Calculated properties

| crystal | symmetry | system | theory | result | experiment |
|---|---|---|---|---|---|
| Cu2In2SeS3 | C2 | at 300 K | r2SCAN meta-GGA | phonon thermal conductivity 6.8 W/m·K; isotope-pure lattice thermal conductivity (LTC) 6.8 W/m·K; κ_ph with boundary scattering for 100 nm grains 2.7 W/m·K; lattice thermal diffusivity α_L 3.9 mm²/s; volumetric heat capacity at constant volume 1.75 MJ/(m³ K); specific-heat-weighted anharmonic phonon linewidth in percent of frequency 2.7 | - |
| copper germanium sulfide (Cu2GeS3) | Cmc21 | at 300 K | r2SCAN meta-GGA | phonon thermal conductivity 6.9 W/m·K; isotope-pure lattice thermal conductivity (LTC) 6.9 W/m·K; κ_ph with boundary scattering for 100 nm grains 2.9 W/m·K; lattice thermal diffusivity α_L 3.3 mm²/s; volumetric heat capacity at constant volume 2.05 MJ/(m³ K); specific-heat-weighted anharmonic phonon linewidth in percent of frequency 3.3 | Cu2GeS3 (phase not stated): thermal conductivity = 1.2 W/(m K) (300 K, with excess Ge) |
| wurtz-kesterite copper zinc silicon sulfide | - | at 600 K | r2SCAN meta-GGA | κ_L,a 3.0 W/m·K; κ_L,b 2.6 W/m·K; lattice thermal conductivity along the c axis 2.8 W/m·K | - |
| PtSe | P42/mmc | at 600 K | r2SCAN meta-GGA | phonon thermal conductivity 17 W/m·K; isotope-pure lattice thermal conductivity (LTC) 17 W/m·K; κ_ph with boundary scattering for 100 nm grains 9.3 W/m·K; lattice thermal diffusivity α_L 9.2 mm²/s; volumetric heat capacity at constant volume 1.88 MJ/(m³ K); specific-heat-weighted anharmonic phonon linewidth in percent of frequency 0.79 | - |
| Sr3Ge2B6O16 | P-1 | at 600 K | r2SCAN meta-GGA | κ_L,a 2.1 W/m·K; κ_L,b 1.4 W/m·K; lattice thermal conductivity along the c axis 2.5 W/m·K | - |
| gamma-MnO(OH) | P21/c | at 600 K | r2SCAN+U | κ_L,a 8.5 W/m·K; κ_L,b 4.4 W/m·K; lattice thermal conductivity along the c axis 8.8 W/m·K | - |
| ZnIn2SeS3 | P1 | at 600 K | r2SCAN+rVV10 | phonon thermal conductivity 2.9 W/m·K; isotope-pure lattice thermal conductivity (LTC) 3.0 W/m·K; κ_ph with boundary scattering for 100 nm grains 1.9 W/m·K; lattice thermal diffusivity α_L 1.8 mm²/s; volumetric heat capacity at constant volume 1.66 MJ/(m³ K); specific-heat-weighted anharmonic phonon linewidth in percent of frequency 3.1 | - |
| Ga7S10 | R32 | at 600 K | r2SCAN meta-GGA | κ_L,a 2.0 W/m·K; κ_L,b 2.0 W/m·K; lattice thermal conductivity along the c axis 3.2 W/m·K | - |
| SrLaCoO4 | I4mm | at 300 K | r2SCAN+U | κ_L,a 7.7 W/m·K; κ_L,b 7.7 W/m·K; lattice thermal conductivity along the c axis 6.5 W/m·K | - |
| SrWN3 | C2/m | at 300 K | r2SCAN meta-GGA | phonon thermal conductivity 7.9 W/m·K; isotope-pure lattice thermal conductivity (LTC) 8.0 W/m·K; κ_ph with boundary scattering for 100 nm grains 5.2 W/m·K; lattice thermal diffusivity α_L 3.9 mm²/s; volumetric heat capacity at constant volume 2.03 MJ/(m³ K); specific-heat-weighted anharmonic phonon linewidth in percent of frequency 1.7 | - |
| perovskite YGaO3 | - | at 300 K | r2SCAN meta-GGA | κ_L,a 6.7 W/m·K; κ_L,b 7.5 W/m·K; lattice thermal conductivity along the c axis 7.5 W/m·K | - |
| CrVO4-type vanadium(III) phosphate | - | at 600 K | r2SCAN+U | phonon thermal conductivity 9.8 W/m·K; isotope-pure lattice thermal conductivity (LTC) 9.8 W/m·K; κ_ph with boundary scattering for 100 nm grains 7.3 W/m·K; lattice thermal diffusivity α_L 3.0 mm²/s; volumetric heat capacity at constant volume 3.32 MJ/(m³ K); specific-heat-weighted anharmonic phonon linewidth in percent of frequency 2.0 | - |